Simulation summary

orthorhombic NO2Br (space group Cmc21, #36) / r²SCAN+rVV10 / cell volume V (Z = 4): 320.8 Å³ / volume per atom: 20.05 Å³
tetragonal ScMgNO (space group P4/mmm, #123) / hybrid DFT (HSE06) / cell volume V: 42.06 Å³ / number of formula units Z: 1 / volume per atom: 10.52 Å³
Ir7In (space group Fm-3m) / SG4 / cell volume V: 466.0 Å³ / number of atoms in the cell: 32
tetragonal Ga3Co4Mn (space group P4/mmm, #123) / PET-OMat-S (machine-learned potential) / cell volume V (8 atoms): 94.97 Å³ / volume per atom: 11.87 Å³
monoclinic C6H5O4N3 (space group P21/c, #14) / r²SCAN+rVV10 / cell volume V: 688.3 Å³ / number of atoms in the cell: 72
Li2SiO3 (space group Cmc21) / rigid-ion Morse (force field) / cell volume V (Z = 4): 240.5 Å³
rhombohedral HfCaBr6 (space group R-3, #148) / r²SCAN+rVV10 / cell volume V (hexagonal axes, 24 atoms): 737.3 Å³
hexagonal In2Sb (space group P63/mmc, #194) / rVV10 / cell volume V: 174.8 Å³ / number of atoms in the cell: 6 / volume per atom: 29.14 Å³
rhombohedral Fe3Cr (space group R-3m, #166) / DFT-PBEsol / cell volume V (hexagonal axes, 12 atoms): 130.0 Å³
tetragonal WNb2O6 (space group P42/mnm, #136) / PET-OMat-S (machine-learned potential) / cell volume V (18 atoms): 222.2 Å³
rhombohedral InZr2N (space group R-3m, #166) / HSE03 / cell volume V (hexagonal axes): 208.1 Å³ / number of formula units Z: 3
orthorhombic Zn7S6Te (space group Imm2, #44) / hybrid DFT (HSE06) / cell volume V: 590.7 Å³ / number of formula units Z: 2